Simulation summary

Compound & Space group & Theory & Result \\
\hline
CsRb₂AlBi₂ & Ibam & r²SCAN+rVV10 & energy above the convex hull 22 meV atom⁻¹; atomisation energy per atom 2.33 eV atom⁻¹; volumetric mass density 4.68 g/cc; ΔEf with SOC -0.436 eV atom⁻¹ \\
BaNiF₆ & R3̄ & PBEsol+U & electron effective mass 2.89 m0 \\